DFT results

Ba2Cu2AlF12 (space group P-1)
functional: r2SCAN meta-GGA
average phonon wavenumber: 273 1/cm
Debye temperature from the mean lattice vibrational frequency: 524 K
maximum phonon gap: 57 1/cm
zero-point energy: 50.8 meV/atom
specific heat at constant volume at 298 K: 0.545 kJ/(kg K)

thoria (space group No. 225)
functional: r2SCAN meta-GGA
total magnetic moment per atom: 0.00 μB per atom

BaLaPd$_{2}$ (space group No. 11)
functional: r2SCAN meta-GGA
mean Bader charge on barium atoms: 1.12 e
mean Bader charge on lanthanum atoms: 1.41 e
mean Bader charge on palladium atoms: -1.26 e

V$_{4}$IrNi$_{3}$ (space group No. 166), at 1.5 gigapascals
functional: DFT (PBEsol)
DOS near E$_{F}$ (about ±0.2 eV): 1.170 states/eV per atom
spin polarization near the Fermi level: -17.59 %
largest single-site spin moment (m$_{max}$): 0.423 μ_B